DFT results

Y3AuGa3 (C2/m) | DFT-r2SCAN | mean Y Bader volume: 17.2 Å3 | mean Au Bader volume: 28.0 Å3 | mean Ga Bader volume: 26.0 Å3
C4H2CoN2O5S (P21) | r2SCAN+rVV10 | elastic stiffness constant C44: 14.1 GPa | elastic stiffness constant C55: 18.7 GPa | elastic stiffness constant C66: 13.1 GPa | elastic stiffness constant C15: -3.1 GPa | elastic stiffness constant C25: -4.1 GPa | elastic stiffness constant C35: -16.0 GPa
TiNi4Pt3 (I4/mmm) | DFT-r2SCAN | magnitude of the Ni quadrupole coupling constant: 5.77 MHz | Ni NQR frequency ν_NQR (highest line): 3.08 MHz
spinel CdCr2S4 (Fd-3m), at 600 K | DFT-r2SCAN | frequency at 50% cumulative lattice thermal conductivity: 51 1/cm | frequency at 90% cumulative lattice thermal conductivity: 174 1/cm
Ti2VO5 (C2/c) | DFT-r2SCAN | theoretical density: 4.46 g/cc | energy above the lowest-energy combination of other phases: 5 meV atom⁻¹ | E_coh: 6.64 eV/atom
Hf2NbGe6 (C222) | DFT-r2SCAN | reflectivity (450 nm): 59 % | reflectivity (550 nm): 56 % | reflectivity (633 nm): 58 % | reflectivity (650 nm): 58 %
NdPdCd2 (Cmcm) | DFT-r2SCAN | incompressibility: 80 GPa
CoAsS(010) (Pca21)/WSe2(0001) (P63/mmc) stack | r2SCAN+rVV10 | work of separation (WoS): 0.333 J/m2 | shortest nearest-neighbour distance across the interface: 3.30 angstrom | interface dipole potential step ΔV: 0.125 eV
Ra2LuIrO6 (Fm-3m) | DFT-r2SCAN | L* (CIELAB colour): 54 | a* value: -12 | yellowness (b*): 3 | CIE 1976 a,b chroma: 12
BN (Pmc21) | DFT-r2SCAN | theoretical density: 2.71 g/cc | energy above the lowest-energy combination of other phases: 128 meV atom⁻¹ | E_coh: 6.74 eV/atom [experiment: BN (phase not stated): cohesive energy = 1286.9 kJ/mol (atomization enthalpy at 298 K); BN (zincblende, F-43m): density = 3.49 g/cm³ (ceramic, sintered compact)]
P63/mmc ZrNi3(10-10) on P-3m1 ZrSe2(0001) | r2SCAN+rVV10 | shortest nearest-neighbour distance across the interface: 2.30 angstrom | interface dipole potential step ΔV: -1.32 eV
BaNb7O9 (P4/mmm), isolated Al solute atom | DFT-r2SCAN (remark: it replaces Nb; with a chemical potential of -0.13 eV for the replaced atom) | ΔH_sol (elemental solute reference): -0.02 eV